| Crystal | Space group | Functional | Remark | Result |
|---|---|---|---|---|
| BaNbS₃ | No. 194 | r2SCAN+rVV10 | - | volume of the unit cell (10 atoms) 232.5 Å³ |
| nitrogen | No. 194 | r2SCAN+D3(BJ) | doubtful: two programs disagree under rev-vdW-DF2 | unit cell volume 80.42 Å³; number of atoms in the cell 4 |
| Ni3Co | P63/mmc | BEEF-vdW | - | unit cell volume (8 atoms) 88.51 Å³; volume per atom 11.06 Å³ |
| ScPt6Sb | P4/mmm | r2SCAN | - | cell volume V (8 atoms) 129.4 Å³ |
| C28H24N2O4S4 | P-1 | r2SCAN+rVV10 | - | cell volume V (62 atoms) 617.8 Å³; volume per atom 9.964 Å³ |
| Cs7LiPb8 | Pa-3 | r2SCAN+rVV10 | - | cell volume 3047 Å³; number of formula units Z 4 |
| Ti₃VO₈ | No. 21 | r2SCAN+U | - | unit cell volume 275.0 Å³; number of formula units Z 2 |
| L12 YPt3 | Pm-3m | PBEsol | - | cell volume 67.04 Å³; number of formula units Z 1 |